First-principles data

Formula	Space group	Theory	ε2 at 0.5 eV excluding the intraband (Drude) term	ε2 at 0.75 eV excluding the intraband (Drude) term	ε2 at 1 eV excluding the intraband (Drude) term	ε2 at 1.25 eV excluding the intraband (Drude) term	ε2 at 1.5 eV excluding the intraband (Drude) term	ε2 at 2 eV excluding the intraband (Drude) term
Fe₁₃Si₃	Pm3̄m	DFT (r2SCAN)	80	36	28	22	21	24